Simulation summary

We ran PBE on Mg(OH)Br (P63mc) and found that its mass density is 3.41 g/cc, its E_hull (compound itself excluded from the hull) is 60 meV/atom and its cohesive energy of the solid is 3.68 eV atom⁻¹.